1. AuPbF₈ in C2/m, No. 12: r2SCAN unit cell volume (Z = 2) 291.4 Å³